First-principles data

rhombohedral Li4 Pm1 Se8 Tm3 [R-3m, rhombohedral] by r2SCAN meta-GGA → E_f -1.95 eV/atom
orthorhombic Sb1 Zr2 [Pnma, orthorhombic] by r2SCAN meta-GGA → E_f -0.74 eV/atom
Ta4CoBe [I422] by r2SCAN meta-GGA → E_f -0.15 eV/atom
tetragonal Ce1 F2 La1 Se2 [P4mm, tetragonal] by r2SCAN meta-GGA → E_f -3.29 eV/atom